When Nb3Se5Br7 (P2_1/m) is calculated with HSE06, with r2SCAN's spin-orbit correction, the calculated band gap in the photodiode is 1.89 eV.